| crystal | space group | theory | result |
|---|---|---|---|
| Au2RhFe | P4mm | DFT-r2SCAN | EFG tensor eigenvalue Vzz for Fe 0.64 ×10²¹ V/m²; ηQ(Fe) 0.00; EFG tensor eigenvalue Vzz for Rh 2.36 ×10²¹ V/m²; ηQ(Rh) 0.00 |
| RhLi4F7 | F-43m | DFT-r2SCAN | EFG tensor eigenvalue Vzz for Li 0.046 ×10²¹ V/m²; ηQ(Li) 0.00; Li quadrupolar coupling constant CQ (absolute value) 0.045 MHz; Li NQR frequency ν_NQR (highest line) 0.022 MHz; EFG tensor eigenvalue Vzz for Rh 0.00 ×10²¹ V/m² |